intermetallic LaPd₁₂ [#139] | r²SCAN | unit cell volume (26 atoms): 431.1 Å³
PdNi5Te6Se2 [R3m] | PET-OMat-S (machine-learned potential) | unit cell volume (hexagonal axes, 42 atoms): 902.2 Å³ | volume per atom: 21.48 Å³
Cs2AgIBr2 [Cmc21] | HSEsol | cell volume (Z = 4): 1160 Å³
CuB2O4 [I-42d] | r²SCAN+U | unit cell volume (84 atoms): 743.4 Å³
HoTiTaO6 [P21/c] | r²SCANh | unit-cell volume (36 atoms): 415.8 Å³
Nb₂CB [#166] | r²SCAN | unit cell volume (hexagonal axes, Z = 3): 140.8 Å³
SnPbHf2O6 [Amm2] | GGA-PBEsol | volume of the unit cell: 275.5 Å³ | number of formula units Z: 2
hexagonal GaTe | DFT-LDA | unit-cell volume: 235.5 Å³ | number of atoms in the cell: 8
Sc₄AsP₂Te [#65] | HISS | cell volume: 329.0 Å³ | number of formula units Z: 2
Mg₂TiSiN₄ [#26] | TM | unit-cell volume (Z = 2): 182.0 Å³
Gd3Te2Se [P-3m1] | r²SCAN (remark: not the ground state) | conventional cell volume: 169.7 Å³ | number of atoms in the cell: 6
K₂AgSbF₆ [#225] | PET-OMat-S (machine-learned potential) | cell volume (Z = 4): 782.8 Å³